DFT results

[DFT (r2SCAN)] Y3Ni4B4C3 (space group I4/mmm): net moment per formula unit = 0.00 μB
[DFT (LDA)] NiMn2W (space group P4/mmm) (remark: another spin order may be lower): magnetic moment = 0.70 μB per formula unit